Calculated properties

At the r2SCAN+rVV10 level, C10H10Cl2CoN2O2 (space group C2/c) shows a N 2p orbital occupancy per atom of 3.1, an occupied N 2p band centre relative to the VBM of -7.20 eV, a H 1s orbital occupancy per atom of 0.6, an occupied H 1s band centre relative to the VBM of -7.16 eV, a Co 3d orbital occupancy per atom of 7.3 and an occupied Co 3d band centre relative to the VBM of -2.03 eV.
At the r2SCAN level, Pd3Ge (space group Pm-3m) shows a Pd 4d orbital occupancy per atom of 9.3, an occupied Pd 4d band centre relative to EF of -2.87 eV, a Ge 4s orbital occupancy per atom of 1.5, an occupied Ge 4s band centre relative to EF of -8.54 eV, a Ge 4p orbital occupancy per atom of 2.5 and an occupied Ge 4p band centre relative to EF of -4.47 eV.
At the r2SCAN+rVV10 level, NaAgPtBr6 (space group P-31c) shows an Ag 4d orbital occupancy per atom of 9.9, an occupied Ag 4d band centre relative to the VBM of -2.39 eV, a Pt 5d orbital occupancy per atom of 8.3, an occupied Pt 5d band centre relative to the VBM of -3.51 eV, a Br 4p orbital occupancy per atom of 5.4 and an occupied Br 4p band centre relative to the VBM of -2.01 eV.
At the r2SCAN level, Mg3Ir3CuGa2 (space group P-62m) shows a Ga 4p orbital occupancy per atom of 2.6 and an occupied Ga 4p band centre relative to EF of -4.18 eV.